First-principles data

r2SCAN+rVV10 gives monoclinic ZnIn2Se2S2 (C2) a principal EFG component Vzz at the S site of -8.92 ×10²¹ V/m², a sulfur electric field gradient (EFG) asymmetry parameter of 0.32, a magnitude of e²qQ/h at the S site of 15.0 MHz and a highest ν_NQR(S) of 7.61 MHz. r2SCAN gives ScPtGe (P-62m) a principal EFG component Vzz at the Sc site of -1.84 ×10²¹ V/m², a scandium electric field gradient (EFG) asymmetry parameter of 0.47, a magnitude of e²qQ/h at the Sc site of 9.79 MHz, a highest ν_NQR(Sc) of 2.05 MHz, a principal EFG component Vzz at the Ge site of 4.36 ×10²¹ V/m² and a germanium electric field gradient (EFG) asymmetry parameter of 0.80. r2SCAN predicts that orthorhombic Pd3SbTe (Pmc2_1) has a principal EFG component Vzz at the Sb site of 16.6 ×10²¹ V/m², an antimony electric field gradient (EFG) asymmetry parameter of 0.17, a magnitude of e²qQ/h at the Sb site of 218 MHz, a highest ν_NQR(Sb) of 64.9 MHz, a principal EFG component Vzz at the Te site of -12.7 ×10²¹ V/m² and a tellurium electric field gradient (EFG) asymmetry parameter of 0.36. r2SCAN+rVV10 predicts that orthorhombic OsNF3 (Cmcm) has a principal EFG component Vzz at the N site of -3.00 ×10²¹ V/m², a nitrogen electric field gradient (EFG) asymmetry parameter of 0.86, a magnitude of e²qQ/h at the N site of 1.48 MHz and a highest ν_NQR(N) of 1.43 MHz. r2SCAN gives monoclinic Sr2AgAu6Ge (C2/m) a principal EFG component Vzz at the Ge site of -4.22 ×10²¹ V/m², a germanium electric field gradient (EFG) asymmetry parameter of 0.73, a magnitude of e²qQ/h at the Ge site of 20.0 MHz and a highest ν_NQR(Ge) of 3.19 MHz. r2SCAN predicts that tetragonal TaV2Al4 (I4/mmm) has a principal EFG component Vzz at the Ta site of 8.39 ×10²¹ V/m², a tantalum electric field gradient (EFG) asymmetry parameter of 0.00, a magnitude of e²qQ/h at the Ta site of 643 MHz, a highest ν_NQR(Ta) of 138 MHz, a principal EFG component Vzz at the V site of -5.31 ×10²¹ V/m² and a vanadium electric field gradient (EFG) asymmetry parameter of 0.00. r2SCAN predicts that Zr2Nb (P4/nmm) has a principal EFG component Vzz at the Nb site of 5.79 ×10²¹ V/m², a niobium electric field gradient (EFG) asymmetry parameter of 0.00, a magnitude of e²qQ/h at the Nb site of 44.8 MHz and a highest ν_NQR(Nb) of 7.47 MHz. r2SCAN+rVV10 gives tetragonal Rb2TiBr2Cl4 (I4/mmm) a principal EFG component Vzz at the Cl site of 7.28 ×10²¹ V/m², a chlorine electric field gradient (EFG) asymmetry parameter of 0.07, a magnitude of e²qQ/h at the Cl site of 14.4 MHz and a highest ν_NQR(Cl) of 7.20 MHz. r2SCAN predicts that ScMgMo (P4/nmm) has a principal EFG component Vzz at the Sc site of 0.83 ×10²¹ V/m², a scandium electric field gradient (EFG) asymmetry parameter of 0.00, a magnitude of e²qQ/h at the Sc site of 4.44 MHz, a highest ν_NQR(Sc) of 0.951 MHz, a principal EFG component Vzz at the Mg site of -0.01 ×10²¹ V/m² and a principal EFG component Vzz at the Mo site of 5.61 ×10²¹ V/m². r2SCAN gives monoclinic K2InSi4O10(OH) (P2_1/m) a principal EFG component Vzz at the In site of -2.39 ×10²¹ V/m², an indium electric field gradient (EFG) asymmetry parameter of 0.71, a magnitude of e²qQ/h at the In site of 44.7 MHz and a highest ν_NQR(In) of 7.13 MHz. r2SCAN gives monoclinic Na3LiBi2O6 (C2/m) a principal EFG component Vzz at the Li site of 0.031 ×10²¹ V/m², a lithium electric field gradient (EFG) asymmetry parameter of 0.22, a magnitude of e²qQ/h at the Li site of 0.030 MHz, a highest ν_NQR(Li) of 0.015 MHz, a principal EFG component Vzz at the Bi site of 6.62 ×10²¹ V/m² and a bismuth electric field gradient (EFG) asymmetry parameter of 0.28. r2SCAN gives tetragonal LaCu2Ga2 (I4/mmm) a principal EFG component Vzz at the La site of 7.35 ×10²¹ V/m², a lanthanum electric field gradient (EFG) asymmetry parameter of 0.00, a magnitude of e²qQ/h at the La site of 36.6 MHz, a highest ν_NQR(La) of 7.85 MHz, a principal EFG component Vzz at the Cu site of -1.23 ×10²¹ V/m² and a copper electric field gradient (EFG) asymmetry parameter of 0.00. r2SCAN gives monoclinic Y2NiGe2 (C2/m) a principal EFG component Vzz at the Ni site of -2.42 ×10²¹ V/m², a nickel electric field gradient (EFG) asymmetry parameter of 0.76, a magnitude of e²qQ/h at the Ni site of 9.48 MHz and a highest ν_NQR(Ni) of 5.18 MHz. r2SCAN gives orthorhombic ScZrPt4Si2 (Amm2) a principal EFG component Vzz at the Sc site of -1.19 ×10²¹ V/m², a scandium electric field gradient (EFG) asymmetry parameter of 0.41, a magnitude of e²qQ/h at the Sc site of 6.33 MHz, a highest ν_NQR(Sc) of 1.33 MHz and a principal EFG component Vzz at the Zr site of -2.47 ×10²¹ V/m². r2SCAN gives monoclinic K2Li2PuS4 (C2/m) a principal EFG component Vzz at the K site of -0.67 ×10²¹ V/m², a potassium electric field gradient (EFG) asymmetry parameter of 0.23, a magnitude of e²qQ/h at the K site of 0.981 MHz, a highest ν_NQR(K) of 0.495 MHz, a principal EFG component Vzz at the Li site of -0.034 ×10²¹ V/m² and a lithium electric field gradient (EFG) asymmetry parameter of 0.64. r2SCAN predicts that tetragonal BaMg2Ir2 (I4/mmm) has a principal EFG component Vzz at the Ba site of 4.74 ×10²¹ V/m², a barium electric field gradient (EFG) asymmetry parameter of 0.00, a magnitude of e²qQ/h at the Ba site of 27.1 MHz, a highest ν_NQR(Ba) of 13.5 MHz, a principal EFG component Vzz at the Mg site of 0.91 ×10²¹ V/m² and a magnesium electric field gradient (EFG) asymmetry parameter of 0.00. r2SCAN gives tetragonal SrCa2PdN (P4/mmm) a principal EFG component Vzz at the Sr site of -18.8 ×10²¹ V/m², a strontium electric field gradient (EFG) asymmetry parameter of 0.00, a magnitude of e²qQ/h at the Sr site of 139 MHz, a highest ν_NQR(Sr) of 23.1 MHz, a principal EFG component Vzz at the Ca site of -11.6 ×10²¹ V/m² and a calcium electric field gradient (EFG) asymmetry parameter of 0.07. r2SCAN gives tetragonal CaYPd (I4mm) a principal EFG component Vzz at the Pd site of 0.48 ×10²¹ V/m², a palladium electric field gradient (EFG) asymmetry parameter of 0.00, a magnitude of e²qQ/h at the Pd site of 7.58 MHz and a highest ν_NQR(Pd) of 2.28 MHz. r2SCAN predicts that orthorhombic HfFeSn (Cmcm) has a principal EFG component Vzz at the Hf site of 3.93 ×10²¹ V/m², a hafnium electric field gradient (EFG) asymmetry parameter of 0.49, a magnitude of e²qQ/h at the Hf site of 320 MHz, a highest ν_NQR(Hf) of 66.9 MHz, a principal EFG component Vzz at the Fe site of 1.56 ×10²¹ V/m² and an iron electric field gradient (EFG) asymmetry parameter of 0.04. r2SCAN gives rhombohedral Na4Mn3CrSe8 (R-3m) a principal EFG component Vzz at the Mn site of 0.61 ×10²¹ V/m², a manganese electric field gradient (EFG) asymmetry parameter of 0.25, a magnitude of e²qQ/h at the Mn site of 4.87 MHz, a highest ν_NQR(Mn) of 1.44 MHz, a principal EFG component Vzz at the Cr site of 0.53 ×10²¹ V/m² and a chromium electric field gradient (EFG) asymmetry parameter of 0.00. r2SCAN+rVV10 gives triclinic C2H9AsN4O4S (P-1) a principal EFG component Vzz at the As site of -7.56 ×10²¹ V/m², an arsenic electric field gradient (EFG) asymmetry parameter of 0.93, a magnitude of e²qQ/h at the As site of 56.8 MHz, a highest ν_NQR(As) of 32.3 MHz, a principal EFG component Vzz at the S site of 21.4 ×10²¹ V/m² and a sulfur electric field gradient (EFG) asymmetry parameter of 0.57. r2SCAN gives tetragonal Ti4Co5In (P4/mmm) a principal EFG component Vzz at the In site of -7.95 ×10²¹ V/m², an indium electric field gradient (EFG) asymmetry parameter of 0.00, a magnitude of e²qQ/h at the In site of 148 MHz and a highest ν_NQR(In) of 24.7 MHz. r2SCAN+rVV10 predicts that C4H16N10O6Se (P-1) has a principal EFG component Vzz at the Se site of 0.79 ×10²¹ V/m² and a selenium electric field gradient (EFG) asymmetry parameter of 0.07. r2SCAN predicts that AcRuSiH (P4/nmm) has a principal EFG component Vzz at the Si site of 1.55 ×10²¹ V/m², a silicon electric field gradient (EFG) asymmetry parameter of 0.00 and a principal EFG component Vzz at the H site of 0.00 ×10²¹ V/m².